crystal; space group; system; theory; remark; result
SrPt6B4; P-3m1; -; r2SCAN; -; "reflectance at a wavelength of 450 nm 37 %; reflectance at a wavelength of 550 nm 45 %; reflectance at a wavelength of 633 nm 51 %; reflectance at a wavelength of 650 nm 50 %"
Sm3FeAlS7; P63; -; r2SCAN; -; "Bader volume averaged over Sm sites 17.6 Å³; Bader volume averaged over Fe sites 10.7 Å³; Bader volume averaged over Al sites 4.9 Å³; Bader volume averaged over S sites 26.8 Å³"
SrMgSi; Pnma; -; r2SCAN; without LO-TO splitting; highest optical phonon frequency at Γ 283 cm⁻¹
Ba4ZrN4; P-1; -; r2SCAN; -; CBM effective mass 0.80 m0
A15 Nb₃Pt; -; -; r2SCAN; -; "superconducting transition temperature for μ* = 0.10 29 K; superconducting transition temperature for μ* = 0.16 24 K"
cubic ScPt(110)/tetragonal Ba₂SnO₄(001) interface; -; -; r²SCAN+rVV10; -; "shortest nearest-neighbour distance across the interface 2.05 Å; dipole potential step across the interface 2.84 eV"
Sr₄Nb₂O₉; No. 176; (0001)-oriented surface, top layer half a layer of Sr, then 3 O, from the bulk band edges; HSE06; -; surface EA -0.8 eV
Mg₂IrSn; No. 136; -; r²SCAN+rVV10; -; "modulus of rigidity 47 GPa; elastic modulus (E) 120 GPa"
ordered W₀.₅Mo₀.₅S₂; No. 187; S self-interstitial, at the allowed chemical potentials that minimize its formation energy; r²SCAN+rVV10 with HSE06 band edges; further charges may be stable; "ΔE_f(q = 0) with the Fermi energy at the VBM 3.31 eV; ΔE_f(q = -1) with the Fermi energy at the VBM 4.97 eV; ΔE_f(q = -2) with the Fermi energy at the VBM 6.16 eV"
As₂Se₃; No. 164; +0.8% (0001) biaxial strain; optB86b-vdW; -; "strain energy 1.029 meV per atom; half-trace of the in-plane stress tensor (compression negative) 0.909 GPa"
Cu3TaTe3Se; R3m; temperature: 300; r2SCAN; -; phonon thermal conductivity along the c axis at 300 K from r2SCAN Boltzmann transport calculations 4.22 W/m-K
KLiPO₃F·H₂O; No. 14; -; r2SCAN; -; ΔE_f -2.2 eV per atom
Ba2Ni2Al; C2/c; -; r2SCAN; -; ρ × λ (worst axis) 53.6 ×10⁻¹⁶ Ω m²
ThNF; No. 166; -; r2SCAN; -; "energy above the convex hull 0.0 meV per atom; cohesive energy per atom 7.00 eV per atom; density ρ 9.34 g/cm3; E_form (SOC) -3.129 eV per atom"
CdHgOTe; P-4; 2 + 2 superlattice; r2SCAN; -; V/N 25 Å³ per atom
MgFeSn4; I4/mcm; -; r2SCAN; -; Fe spin moment magnitude (with SOC) 2.45 μB